formula, symmetry, system, method, remark, result
tetragonal SrCa2NSb, P4/mmm, -, GAM, -, ΔH_f -0.56 eV per atom
orthorhombic Ca3Ga4Ge4, Immm, -, r²SCAN, -, electric field gradient (EFG) V_zz at gallium nuclei -2.89 ×10²¹ V/m²; Ga-site field-gradient asymmetry parameter 0.35; unsigned quadrupole coupling constant (QCC) of Ga 12.0 MHz; frequency of the uppermost Ga NQR line 6.10 MHz
trigonal Y9In3N2, P-3m1, "point defect P_N, 1 of 4 replaced", HSE06, -, density of states within about 0.4 eV of the Fermi energy 0.629 states/eV per atom
monoclinic Ni2Ge3O8, C2/m, -, r2SCAN+U and HSE06, -, static dielectric constant ε_0 9.7
tetragonal KIr2F11, I4/mcm, -, r²SCAN, -, magnitude of the Ir spin magnetic moment with spin-orbit coupling 0.74 Bohr magnetons
monoclinic Ba2InF8, C2/m, -, r²SCAN, -, hole effective mass at 13° from [10−1] 11 m_e; hole effective mass m_h* at 29° from the (001) normal 13 m_e; m_h* along b 19 m_e
Sr2TlInBr5Cl, P1, -, MGGAC, -, theoretical minimum vertical band gap 4.074 eV
ThP(100) (Fm-3m)/BaAu2P4(011) (Fddd) Schottky contact, -, -, r2SCAN+rVV10 with HSE06 band edges, this method failed a lab check: a barrier's change between two metals on one substrate, n-type Schottky barrier height 0.285 eV; p-type Schottky barrier height 0.481 eV
Al, I4/mmm, -, r²SCAN, -, ε_2 at 0.5 eV excluding the intraband (Drude) term 37; ε_2 at 0.75 eV excluding the intraband (Drude) term 20; ε_2 at 1 eV excluding the intraband (Drude) term 24; ε_2 at 1.25 eV excluding the intraband (Drude) term 73; ε_2 at 1.5 eV excluding the intraband (Drude) term 39; ε_2 at 2 eV excluding the intraband (Drude) term 13
K2TiO3, Cmcm, "V substituting for Ti, 1 in 6", B3LYP, -, theoretical largest energy gap near the Fermi level 3.794 eV; theoretical E_LUMO − E_HOMO 3.794 eV; total spin magnetic moment of the cell 1 Bohr magnetons; maximum atom-resolved spin moment 0.776 Bohr magnetons
tetragonal BaMgGe, P4/nmm, conduction-band electrons, HSE06 with spin–orbit coupling, -, maximum S²σ/τ at 300 K 1.2 ×10¹⁰ W/(m K² s); maximum S²σ/τ at 600 K 5.5 ×10¹⁰ W/(m K² s); maximum S²σ/τ at 900 K 12 ×10¹⁰ W/(m K² s)
TaW2Mo, Immm, "(011) surface, ending in Ta over W", r²SCAN, -, vacuum work function 3.80 eV
orthorhombic Te2SO7, Pmn21, "point defect v_Te, defect formation energy minimized over growth conditions", r2SCAN+rVV10 with HSE06 band edges, "From another starting structure this defect rearranged the whole cell, so a lower form exists, its energies are upper limits, and its levels may be wrong", charge-state +2 formation energy (E_F at the VB maximum) 3.88 eV; charge-state +1 formation energy (E_F at the VB maximum) 4.07 eV; charge-state 0 formation energy (E_F at the VB maximum) 5.38 eV; charge-state -1 formation energy (E_F at the VB maximum) 6.58 eV; charge-state -3 formation energy (E_F at the VB maximum) 10.60 eV; charge-state -4 formation energy (E_F at the VB maximum) 12.13 eV
monoclinic In3Al5N8, Cm, "point defect v_N^0 (site 1 of 8), 48-atom supercell, referenced to the pure elements", optPBE-vdW, doubtful: it includes the strain energy of another functional's geometry, E_form 2.83 eV
monoclinic Ca2PuI6, C2/m, -, r2SCAN+rVV10, -, Pu atomic magnetic moment μ(Pu) 5.58 Bohr magnetons
monoclinic Ba2AlGeP, P21/m, 300 K, r2SCAN+rVV10, -, cubic anharmonicity of the forces at classical thermal amplitudes as a percentage of the harmonic term 20; percent 4-phonon contribution to τ⁻¹ of heat-carrying phonons 11; percentage contribution of tunneling to thermal conductivity 3